Formula  Space group  Method  Strongest infrared line wavenumber [1/cm]  I_IR of the strongest band [km/mol]  Summed IR intensity ΣI_IR [km/mol]  Highest polar longitudinal optical phonon frequency [1/cm]
barium niobium vanadium oxide BaNbVO₆  P3  r²SCAN  601  5213  10518  836
Ag₂P₂O₇  C2/m  r2SCAN and HSE06  1081  5688  13150  1233